DFT results

wollastonite (CaSiO3) in No. 2, holes by r2SCAN + SOC (remark: The holes are so heavy that they may hop rather than move in bands, which the calculation assumes) → thermopower S with 1e+18 carriers/cm³ at 600 K 798 μV K⁻¹, thermopower S with 1e+19 carriers/cm³ at 600 K 600 μV K⁻¹, thermopower S with 1e+20 carriers/cm³ at 600 K 402 μV K⁻¹, thermopower S with 1e+21 carriers/cm³ at 600 K 206 μV K⁻¹